Crystal  Symmetry  Case  Theory  Remark  Result
Y2ZrO5  C2/c  -  DD-RSH-CAM with spin-orbit coupling  -  calculated electronic band gap 6.07 eV
film of BaS (100) on HgCdTe2 (001) [zincblende (100)]  -  -  r2SCAN+rVV10 with HSE06 band edges  -  valence band step from HgCdTe2 to BaS -1.19 eV; conduction band step from HgCdTe2 to BaS 1.44 eV
VFe14Ge  Cmmm  -  r²SCAN  -  G 70 GPa; modulus of elasticity 183 GPa
La2Ir4ZnP3  P-4m2  -  r²SCAN  metallic, and in good metals electrons carry most of the heat  K/μ 2.57; longitudinal speed of sound 4.86 km/s; shear wave velocity 2.46 km/s; average sound velocity 2.76 km/s; Debye temp. 318 K; minimum lattice contribution to the thermal conductivity 0.82 W/m·K
CsBi2F7  Cmmm  +1.5% uniaxial strain along [001], other dimensions held  HSE06+BSE  -  E_B of the lowest-lying direct exciton 0.981 eV; first bright exciton energy E_X 3.824 eV; n(589 nm) with excitonic effects 1.893
Ir3CoSi2(110) slab  Pmc21  6.9 Å thick film  SevenNet-l3i5 (machine-learned potential)  -  surface formation energy 2.28 J m-2
CaFe2I8  P-3m1  (10-11) surface  r²SCAN  -  surface formation energy 0.09 J m-2
CsAuTe  Cmcm  -  r²SCAN  -  formation enthalpy -0.82 eV per atom
BaAcGaS4  P21/m  -  HSE  -  calculated lowest direct bandgap 2.92 eV; calculated band gap in the presence of spin-orbit coupling 2.69 eV; calculated lowest direct bandgap including spin-orbit interaction 2.92 eV
Sb3SCl7  Cm  -  r2SCAN+rVV10  -  shortest Sb–Cl bond length 2.39 Å; shortest Sb–S bond length 2.52 Å
PdInTe  F-43m  -  r²SCAN  -  reflectivity at 450 nm 55 %; reflectivity at 550 nm 53 %; reflectivity at 633 nm 45 %; reflectivity at 650 nm 43 %
NdCuS2  P21/c  interstitial S  r2SCAN with HSE06 band edges  further charges may be stable; 4f levels left out  transition level ε(0/2−) measured from the VBM 1.78 eV; transition level ε(0/2−) measured down from the CBM 0.29 eV